DFT results

1. KBaB5O9 [P21/c], on the r2SCAN structure: CAM-B3LYP computed electronic band gap 9.84 eV
2. In2Ga2N3As [Pmm2]: BEEF-vdW V/N 16.7 A^3/atom
3. AgGaSiS4 [I-4, No. 82]: r²SCAN average Ag Bader charge 0.46 e, average Ga Bader charge 1.33 e, average Si Bader charge 2.68 e, average S Bader charge -1.12 e
4. CuMg4V3O12 [I-42d]: an optimally tuned hybrid (PBE-based, with a spin-orbit correction) computed difference between the minimum direct gap and the fundamental gap with the optimally tuned hybrid functional 0.04 eV
5. Mn3Ru3ZnP4 [P-6m2], (11-20) surface, ending in P over Ru: r²SCAN local magnetic moment of the topmost Mn atoms 3.41 Bohr magnetons
6. SnSe2 [R-3m, No. 166]: HSE06+SOC Seebeck coefficient S (undoped, DOS scattering, 600 K) -797 μV/K, Seebeck coefficient S (undoped, DOS scattering, 900 K) -539 μV/K
7. Ba6BiP3 [P21/m, No. 11]: r²SCAN+rVV10 and r²SCAN mean polar LO phonon energy 22 meV
8. C5H6OS2 [P21/c, No. 14]: r²SCAN+rVV10 elastic stiffness constant C46 4.4 GPa
9. iron pyrite (FeS2): r²SCAN energy above hull (E_hull) 11 meV atom⁻¹, atomisation energy per atom 4.03 eV per atom, crystal density 5.05 g/cc; vs observed: cohesive energy = 1152.1 kJ/mol (standard enthalpy of atomisation at 298 K), density = 5 g/cm³ (298 K)
10. Cs3KSb2O5 [Cm]: r²SCAN+rVV10 shifted to the HSE06 gap static index of refraction (electronic only) 1.83, electronic dielectric constant 3.34, refractive index n (λ = 589 nm) 1.88, birefringence in the long-wavelength limit 0.059, birefringence at a wavelength of 589 nm 0.071, ν_d 21
11. C21H10BrClMnNO4 [P-1, No. 2]: r²SCAN+rVV10 shortest H–C bond length 1.08 Å, shortest C–O bond length 1.15 Å, shortest N–C bond length 1.30 Å, d_NN(C–C) 1.38 Å, shortest C–Cl bond length 1.73 Å, shortest Mn–C bond length 1.78 Å
12. Ac2SH4 [R-3m, No. 166]: PET-OMat-S+D3(BJ) (machine-learned potential) lowest ω_opt(Γ) (< 0 if imaginary) 67.74 cm^-1